Computed values

pyrochlore Gd₂Sn₂O₇, neutral gadolinium monovacancy, Gd-rich by r2SCAN meta-GGA → unrelaxed E_form 15.84 eV, ΔM_net 6 μB
YScPd₂ in Fm3̄m, on the lattice of YScCu2 by r2SCAN meta-GGA → ρ(300 K) 11.1 μΩ·cm
Zn₃Al₂Te₆ in R3, holes by r2SCAN+SOC → Seebeck coefficient S at T = 900 K and doping concentration 1e+18 cm⁻³ 654 μV/K, Seebeck coefficient S at T = 900 K and doping concentration 1e+19 cm⁻³ 456 μV/K, Seebeck coefficient S at T = 900 K and doping concentration 1e+20 cm⁻³ 261 μV/K, Seebeck coefficient S at T = 900 K and doping concentration 1e+21 cm⁻³ 93 μV/K
pyrite-type RhSe₂ by BEEF-vdW → net magnetic moment μ 0.00 μB/atom
Sc₃CoIn₃Sn₂ in P6̄2m by r2SCAN meta-GGA → mean atomic volume 21.5 Å3/atom
HfZr₃NbS₁₀ in P3m1, antimony substituting for sulfur (site 7 of 10), 1 in 30 by DFT-LDA (remark: doubtful: it includes the strain energy of another functional's geometry) → ΔE_sub 3.29 eV
La₂InS₄Cl in C2/m by GGA-PBEsol → mean atomic volume 22.7 Å3/atom
Rb₃BaZn₂F₉ in P3̄m1 by r2SCAN+SOC → hole-band spin splitting 0.00 meV, VB spin-splitting coefficient α 0.00 eV Å, spin splitting of the conduction band 0.00 meV, conduction-band spin-splitting coefficient α 0.00 eV Å
La₃CuSiSe₇ in P6₃, silicon monovacancy, in the growth that favours it most by r2SCAN+rVV10 with HSE06 band edges (remark: further charges may be stable) → formation energy at the VBM for charge state 0 2.37 eV, formation energy at the VBM for charge state -2 4.46 eV, formation energy at the VBM for charge state -4 7.45 eV
CuS₂ in Pnnm by r2SCAN meta-GGA → superconducting gap Δ 0.071 meV, London penetration depth λL 47 nm, SC coherence length (ξ) 1300 nm, Sommerfeld constant γ including the electron-phonon factor (1 + λ) 4.3 mJ/(K² mol of formula units), N_↑(EF) + N_↓(EF) 0.42 per eV per atom, plasma frequency ωp 5.0 eV
monoclinic HfO₂, complex of carbon substituting for oxygen and an oxygen monovacancy by r2SCAN meta-GGA → lowest energy found relative to the nearest-neighbour configuration for defects 3.56 Å apart in charge state 0 1.17 eV, lowest energy found relative to the nearest-neighbour configuration for defects 4.03 Å apart in charge state 0 0.71 eV, lowest energy found relative to the nearest-neighbour configuration for defects 4.17 Å apart in charge state 0 1.03 eV, lowest energy found relative to the nearest-neighbour configuration for defects 4.26 Å apart in charge state 0 0.68 eV, lowest energy found relative to the nearest-neighbour configuration for defects 4.61 Å apart in charge state 0 1.18 eV, lowest energy found relative to the nearest-neighbour configuration for defects 4.72 Å apart in charge state 0 1.22 eV
BeZnGe₂As₄ in I4̄2m by r2SCAN meta-GGA → theoretical energy gap 0.09 eV
SrAu₂O₄ in I4₁/a, oxygen monovacancy, in equilibrium with the phases into which the crystal would decompose by r2SCAN with HSE06 band edges → formation energy with the Fermi level at midgap 1.34 eV
CuGePS in R3m, carbon substituting for phosphorus, in the growth that favours it most by r2SCAN with HSE06 band edges → formation energy at the VBM for charge state 0 2.23 eV, formation energy at the VBM for charge state -1 2.27 eV
Ca₆RhAu₂ in P6̄2m by r2SCAN meta-GGA → Drude plasma energy ħΩ_p 2.51 eV, rms Fermi velocity ⟨v_F²⟩^(1/2) 4.19 ×10⁵ m/s, interconnect figure of merit ρλ 35.6 ×10⁻¹⁶ Ω m², ωp,min 2.33 eV, largest principal plasma frequency 2.84 eV, ρλ along the most favorable axis 27.6 ×10⁻¹⁶ Ω m²
4H-ZnS by B1WC → theoretical energy gap 3.25 eV; vs expt.: band gap = 3.85 eV (4H)